Calculated properties

r2SCAN+U gives the (010) facet of indium vanadium oxide InV2O6 (P-1, #2) (terminated by O over V) an E_surf of 0.85 J/m^2.

DFT (r2SCAN) gives the (210) facet of N1 O32 Sc7 V7 Y1 (Fmm2, #42) an E_surf of 0.75 J/m^2.

DFT-PBEsol predicts that the (010) facet of chromium oxide Cr2O3 (Immm, #71) (7.7 Å slab) (remark: not the ground state) has an E_surf of 1.14 J/m^2.

hybrid DFT (HSE06) gives the (11-20) facet of potassium scandium selenide KScSe2 (R-3m, #166) (5.9 Å slab) an E_surf of 0.59 J/m^2.

r2SCAN+rVV10 gives the (02-21) facet of In9 P1 Sn7 Te15 (R-3m, #166) an E_surf of 0.37 J/m^2.

DFT (r2SCAN) gives the (111) facet of barium boride BaB6 (Pm-3m, #221) (terminated by 3 B over Ba) an E_surf of 1.95 J/m^2.

DFT (r2SCAN) gives the (010) facet of Na3 O1 S3 V1 (Cmc21, #36) (terminated by Na3S3 over VO) an E_surf of 0.18 J/m^2.

hybrid DFT (HSE06) predicts that the (100) surface of Cu2MnSiS4 (I-42m) (13.2 Å film) (remark: doubtful: it includes the strain energy of another functional's geometry) has an E_surf of 1.13 J/m^2.

DFT (r2SCAN) gives the (001) facet of indium oxide InO (I4/mmm, #139) (terminated by In over 2 O) an E_surf of 1.26 J/m^2.

MEAM (force field) gives the (111) surface of L12 YPd3 (Pm-3m) (9.4 Å film) an E_surf of 2.35 J/m^2.

r2SCAN+U predicts that the (100) facet of lutetium copper oxide Lu5Cu3O12 (I213, #199) has an E_surf of 1.54 J/m^2.

DFT (r2SCAN) gives the (011) surface of Li2W2O7 (P-1) an E_surf of 0.38 J/m^2.